Computed values

amorphous Nb0.8Si0.2O2.06N0.23 on GaN / r2SCAN with hybrid band edges (remark: a learned potential made the glass; this method failed a lab check: barrier for electrons) / electron tunneling barrier: 0.66 eV
Ag2CdSnTe3S in Cm, (010) surface, ending in Ag over 2 Te / r2SCAN+rVV10 / electron work function: 5.43 eV
amorphous Si0.77Sr0.14Mg0.09O1.77 / r2SCAN+rVV10 (remark: a learned potential made the glass) / mass density: 2.67 g/cm³
Sr3Mg7Pd4 in C2/m / r2SCAN meta-GGA / D(EF): 0.45 per eV per atom
Ba2Pt2Au in Immm / r2SCAN meta-GGA / Ba 5p PDOS per atom integrated over occupied states: 6.0 / centre of gravity of the occupied Ba 5p states with respect to the Fermi energy: -13.94 eV / Pt 5d PDOS per atom integrated over occupied states: 9.4 / centre of gravity of the occupied Pt 5d states with respect to the Fermi energy: -2.72 eV / Au 5d PDOS per atom integrated over occupied states: 9.8 / centre of gravity of the occupied Au 5d states with respect to the Fermi energy: -4.64 eV
Ca8Pd2In in C2/m / r2SCAN meta-GGA (remark: elastically unstable) / C44: 11.8 GPa / C55: 18.5 GPa / C66: -0.9 GPa / C15: -1.4 GPa / C25: 0.7 GPa / C35: 1.3 GPa
Rh4B3 in R-3m / r2SCAN meta-GGA / real relative permittivity (n² − k²) at 633 nm: 2.3 / imaginary part of the dielectric constant at a wavelength of 633 nm: 18
Na2MnCr2O6 in C2/m / r2SCAN+U / electron effective mass me* at 2° to [101]: 2.9 mₑ / electron effective mass along the b axis: 5.3 mₑ / electron effective mass me* at 5° to [10−1]: 10 mₑ
AlNS2Cl6 in P21/m / r2SCAN+rVV10 / average Bader volume per Al atom: 4.5 Å^3 / average Bader volume per N atom: 14.6 Å^3 / average Bader volume per S atom: 19.6 Å^3 / average Bader volume per Cl atom: 31.6 Å^3
KAg2 (10-10) in P63/mmc, film thickness 14.9 Å / PET-MAD-S 1.6 (machine-learned potential) / surface energy per unit area: 0.32 J m⁻²
CsKSb in Pnma / HSE06 with spin-orbit coupling / energy gap Eg from HSE06 with spin-orbit interaction: 0.61 eV / signed inversion gap at the HSE06 level (positive if normal, negative if inverted): 0.61 eV
ordered Ga0.5Al0.5Sb in R3m / r2SCAN+rVV10 / formation energy E_f of the most favorable swap defect between two different elements: 0.00 eV
Ga3BN4 (0 1 0) in Cm / r2SCAN meta-GGA / surface energy per unit area: 1.38 J m⁻²
hexagonal BN (0001)/cubic BeS (111)B interface / r2SCAN+rVV10 / work of separation (WoS): 0.451 J m⁻² / shortest interatomic distance across the interface: 1.93 angstrom / potential step due to the interface dipole: -1.90 eV
C26H22MnN12 in P-1 / r2SCAN+rVV10 / volume dependence of the magnetic moment, ∂ln m/∂ln V: -0.02 / bulk modulus (K): 12.9 GPa
SrZr6O2F22 in P63mc, chlorine-on-oxygen substitution (Cl_O), Wyckoff position 2b at (1/3, 2/3, 0.35) / r2SCAN with HSE06 band edges (remark: The perfect crystal gains by a distortion that a defect or a carrier set off in another calculation, so it is probably unstable at 0 K, and these numbers are for the undistorted form) / number of unpaired electrons (q = +1): 0.00 / number of unpaired electrons (q = 0): 1 / number of unpaired electrons (q = -1): 0.00